Simulation summary

r2SCAN+U, by a search for non-collinear orders gives CsFeO2 (C2/c) a net moment with spins free to turn of 0.00 μB per formula unit.